Simulation summary

1. CuAuAl2Te4 (I-42m): DFT (r2SCAN) cell volume (16 atoms) 458.4 Å³, volume per atom 28.65 Å³
2. rhombohedral Sc$_{3}$BN$_{4}$ (R$\bar{3}$m, rhombohedral): PET-MAD-S 1.6 (machine-learned potential) volume of the conventional unit cell (hexagonal axes, Z = 3) 236.9 Å³, volume per atom 9.871 Å³
3. triclinic Li$_{2}$LuYO$_{4}$ (P$\bar{1}$, triclinic): hybrid DFT (HSE06) cell volume (Z = 2) 171.2 Å³
4. monoclinic Y$_{6}$Bi$_{3}$TeSe$_{2}$ (C2/m, monoclinic): r2SCAN+SOC cell volume V (Z = 2) 683.8 Å³